Simulation summary

Stillinger-Weber (force field) predicts that Hg4SSe3 [R3m, no. 160] has a unit cell volume (hexagonal axes) of 656.1 Å³ and a number of formula units Z of 3.
PET-OMAD-S (machine-learned potential) predicts that Sc2GeTe [R3m, no. 160] has a unit cell volume (hexagonal axes, 12 atoms) of 272.8 Å³.